Simulation summary

compound  space group  method  result
Heusler Pd2MnGe  No. 225  r2SCAN  cell volume V 237.1 Å³; number of formula units Z 4
GaB3N3As  No. 156  LDA  cell volume V 72.08 Å³; number of atoms in the cell 8
NbPtAl2  No. 123  PET-OMAD-S (machine-learned potential)  cell volume V (4 atoms) 61.21 Å³
CuAl3  No. 123  PBE  cell volume V 60.52 Å³; number of formula units Z 1